Calculated properties

According to r2SCAN+rVV10, amorphous Ta93Ti7 oxide (remark: a learned potential made the glass; this method failed its lab check; its conductivities tend to be low) has a κ_AF at 100 K of 0.358 W/(m K), a κ_AF at 150 K of 0.478 W/(m K), a κ_AF at 200 K of 0.565 W/(m K), a κ_AF at 250 K of 0.628 W/(m K), a κ_AF at 400 K of 0.737 W/(m K) and a κ_AF at 500 K of 0.773 W/(m K).
According to r²SCAN, tetragonal BeAl₂S₄ (I4̄) has a band gap E_g neglecting spin-orbit coupling (r2SCAN) of 3.37 eV.
According to r²SCAN, Ag3Cd2GeO6 (C2/m) has a V/N of 14.0 Å³/atom.
At the r2SCAN with HSE06 band edges level, a tantalum antisite on the rhodium site (Ta_Rh) in tetragonal Sr₂RhTaO₆ (I4/m) (remark: further charges may be stable) shows a N_unpaired (q = +2) of 0.00 and a N_unpaired (q = +1) of 1.
At the r2SCAN+rVV10 level, the MgB₂ (101̄1)/MgTe (101̄0) interface shows a minimum interfacial distance of 2.30 angstrom and a dipole-induced potential shift at the interface of -0.906 eV.
At the r2SCAN + spin-orbit coupling level, valence-band holes in tetragonal CdZnSn₂Sb₄ (I4̄) (remark: The undoped crystal's own electrons and holes change the coefficient by 10 μV/K or more up to 10¹⁹ per cm³ at 300 K, up to 10¹⁹ at 600 K and up to 10²⁰ at 900 K, and the second set's often at heavier doping and lower temperature too. Those values, of which some even have their sign reversed, hang on the gap, and on giving electrons and holes the same relaxation time. r2SCAN usually makes a gap too narrow) shows a max. power factor/τ (Seebeck magnitude ≥ 100 μV/K, T = 300 K) of 3.5 ×10¹⁰ W/(m K² s), a max. power factor/τ (Seebeck magnitude ≥ 100 μV/K, T = 600 K) of 13 ×10¹⁰ W/(m K² s) and a max. power factor/τ (Seebeck magnitude ≥ 100 μV/K, T = 900 K) of 32 ×10¹⁰ W/(m K² s).
According to r²SCAN, tetragonal Ba₂MgAg₃Ga₄ (P4̄m2) has a DOS at the Fermi level of 0.64 per eV per atom.
According to HSE, Nd2US5 (Pnma) (remark: 4f levels left out) has a computed bandgap energy of 1.54 eV.
According to r²SCAN, tetragonal CaLa₂Mg₃ (P4/mmm) has an elastic tensor component C11 of 41.1 GPa, an elastic tensor component C12 of 31.0 GPa, an elastic tensor component C13 of 23.0 GPa, an elastic tensor component C33 of 41.7 GPa, an elastic tensor component C44 of 29.0 GPa and an elastic tensor component C66 of 35.5 GPa.
According to revTPSS, tetragonal ScAg₂ (I4/mmm) has a heat of formation of -0.31 eV/atom.
According to r²SCAN, orthorhombic BaRuZn₃ (Imma) has a mean Bader charge on barium atoms of 1.29 e, a mean Bader charge on ruthenium atoms of -0.94 e and a mean Bader charge on zinc atoms of -0.12 e.
According to r2SCAN+rVV10, orthorhombic Zr(BH₄)₂F₂ (Fmm2) has a mass per unit volume of 2.17 g/cc, an energy relative to the most stable decomposition products of 25 meV/atom and an energy of cohesion of 3.91 eV/atom.